First-principles data

| Formula | Space group | Case | Theory | Result |
|---|---|---|---|---|
| Zn18Al11 | Cm, no. 8 | - | r2SCAN | average atomic basin volume of zinc from Bader analysis 16.9 Å³; average atomic basin volume of aluminum from Bader analysis 14.1 Å³ |
| MgNb2Ru5B2 | P4/mbm, no. 127 | - | r2SCAN | ⟨ε_2^inter⟩ (800–2500 nm) 29 |
| In6NP2As3 | P3m1, no. 156 | -1% biaxial strain in the (0001) plane | PET-OMAD-S (machine-learned potential) | E(ε) − E(0) 1.921 meV per atom; direction-averaged in-plane stress σ_ip (positive for tension) -1.256 GPa |
| aluminum nitride (AlN) | Fm-3m, no. 225 | Ti at the Al position | r²SCAN with HSE06 band edges | (+1/0) CTL above the VBM 2.86 eV; (+1/0) CTL below the CBM 3.20 eV; (0/-1) CTL above the VBM 4.06 eV; (0/-1) CTL below the CBM 2.00 eV; (-1/-2) CTL above the VBM 5.17 eV; (-1/-2) CTL below the CBM 0.89 eV |